Calculated properties

- orthorhombic Hf2LiN3 [Cmcm]: DFT-PBE unit cell volume (Z = 4) 323.5 Å³
- Ti2Hg [I4/mmm]: rVV10 unit cell volume 112.3 Å³, number of atoms in the cell 6
- Tl3Ga9O2S13 [P-6]: DFT-r2SCAN unit cell volume (27 atoms) 599.4 Å³, volume per atom 22.20 Å³
- rock-salt magnesium monoxide: PET-MAD-S 1.6+D3(BJ) (machine-learned potential) unit cell volume 73.11 Å³, number of atoms in the cell 8
- Ti2RuPt [Cmcm]: DFT-r2SCAN unit cell volume 241.4 Å³, number of atoms in the cell 16
- rhombohedral Cl6GeSr [R-3m]: DFT-r2SCAN unit cell volume (hexagonal axes) 679.0 Å³, number of formula units Z 3
- triclinic BaBiLaO6Sr [P-1]: r2SCAN+rVV10 unit cell volume 326.8 Å³, number of formula units Z 2, volume per atom 16.34 Å³
- PbSiAs2 [P3m1]: PBE+D3(BJ) unit cell volume 113.2 Å³, number of formula units Z 1
- tetragonal Ca2N5Zr2 [P4/mmm]: DFT-r2SCAN unit cell volume 138.6 Å³, number of atoms in the cell 9
- 51R-carborundum: DFT-PBEsol unit cell volume (hexagonal axes, Z = 51) 1056 Å³, volume per atom 10.35 Å³
- rhombohedral BBa2H4P [R3m]: DFT-r2SCAN unit cell volume (hexagonal axes) 449.5 Å³, number of atoms in the cell 24
- 3R-AgO2Rh: WC unit cell volume (hexagonal axes, 12 atoms) 152.0 Å³
- MgPd2Ga2 [P4/mbm]: DFT-r2SCAN unit cell volume 156.6 Å³, number of atoms in the cell 10, volume per atom 15.66 Å³
- Y8PtAs3Se4 [R-3m]: DFT-r2SCAN unit cell volume (hexagonal axes) 1175 Å³, number of formula units Z 3
- InGaAsSb [P4/mmm]: PET-MAD-S 1.6 (machine-learned potential) unit cell volume 94.36 Å³, number of atoms in the cell 4
- rock-salt RbBr [Fm-3m]: DFT (LDA) unit cell volume 296.7 Å³, number of formula units Z 4, volume per atom 37.08 Å³
- orthorhombic Bi2CuS5Zr [Cmc2_1]: r2SCAN+rVV10 unit cell volume 777.6 Å³, number of atoms in the cell 36
- orthorhombic caesium lead bromide [Pnma]: DFT-PBEsol unit cell volume 734.4 Å³, number of atoms in the cell 20
- triclinic Ga13Ru2 [P-1]: DFT-r2SCAN unit cell volume 249.9 Å³, number of formula units Z 1
- trigonal I6MgNaSc [P312]: SevenNet-l3i5+D3(BJ) (machine-learned potential) unit cell volume (Z = 1) 321.2 Å³
- BaZn2GaSn [Fmm2]: DFT-r2SCAN unit cell volume 475.3 Å³, number of atoms in the cell 20
- cubic BiCs2F6Tl [Fm-3m]: DFT-r2SCAN unit cell volume 939.6 Å³, number of atoms in the cell 40, volume per atom 23.49 Å³
- tetragonal NbSb2Ta5 [P-4m2]: DFT-PBE unit cell volume 148.7 Å³, number of formula units Z 1
- monoclinic La4O9Zn3 [P2_1/c]: DFT-PBEsol unit cell volume 992.0 Å³, number of atoms in the cell 64
- orthorhombic HfSSe [Pmn2_1]: rVV10 unit cell volume 295.6 Å³, number of formula units Z 4, volume per atom 24.63 Å³
- monoclinic Al3GaO8Zn2 [Cm]: DFT-PBE unit cell volume (28 atoms) 288.5 Å³
- Sr2MgReO6 [Fm-3m]: MACE-MPA-0 (machine-learned potential) unit cell volume (Z = 4) 510.7 Å³
- rhombohedral AlIn6P6Sb [R3m]: DFT-r2SCAN unit cell volume (hexagonal axes) 1100 Å³, number of formula units Z 3
- monoclinic sodium hafnate (Na2HfO3) [C2/m]: DFT-HSE06 unit cell volume 296.4 Å³, number of formula units Z 4
- Sr2LaV2O7 [I4/mmm]: DFT-r2SCAN unit cell volume (24 atoms) 301.4 Å³
- tetragonal As4CdGeIn2 [I-42m]: MACE-MPA-0 (machine-learned potential) unit cell volume 449.7 Å³, number of atoms in the cell 16, volume per atom 28.11 Å³
- orthorhombic silver gallium ditelluride (AgGaTe2) [Amm2]: DFT-r2SCAN unit cell volume (Z = 8) 997.2 Å³